Calculated properties

Calculations on Mn on In's site in bixbyite In2O3 (Ia-3) with the study of a defect in HSE06 (in r2SCAN's lattice) yield an EC − ED (HSE06) of 1.19 eV and a min(ET − EV, EC − ET) for the deepest defect level in HSE06 of 1.19 eV.

Calculations on Os_Ga in hexagonal gallium nitride with the study of a defect in HSE06 (with r2SCAN's lattice and size correction) yield an EC − ED (HSE06) of 0.31 eV and a min(ET − EV, EC − ET) for the deepest defect level in HSE06 of 0.97 eV.

Calculations on V on Zn's site in MgZn2Te3 (Cc) with the study of a defect in HSE06 (with r2SCAN+rVV10's lattice and size correction) yield an EC − ED (HSE06) of 1.84 eV, an acceptor transition level of the defect above the valence band maximum (HSE06) of 2.42 eV and a min(ET − EV, EC − ET) for the deepest defect level in HSE06 of 0.74 eV.

Calculations on H_i in B3As2P (Cmc21, #36) with the study of a defect in HSE06 (with r2SCAN's lattice and size correction) yield an EC − ED (HSE06) of 1.26 eV, an acceptor transition level of the defect above the valence band maximum (HSE06) of 0.70 eV, a min(ET − EV, EC − ET) for the deepest defect level in HSE06 of 0.70 eV and a formation energy of interstitial H⁺ at the valence band maximum (HSE06, relative to H2 gas) of 2.58 eV.